With PBEsol, we obtain for the (100) facet of MgCoGe (magnesium cobalt germanide) [P4/nmm] (17.3 Å film) a γ_surf of 1.5 J/m².
With r²SCAN, we obtain for the (20-1) facet of SrCa₂N₂ (strontium calcium nitride) [C2/m] a γ_surf of 0.6 J/m².
Calculations on the (101) facet of BaCuSF (barium copper sulfur fluoride) [P4/nmm] (S-terminated, with CuF beneath) with r²SCAN yield a γ_surf of 0.5 J/m².
Calculations on the (001) facet of tetragonal copper manganese arsenide with r²SCAN+rVV10 yield a γ_surf of 0.9 J/m².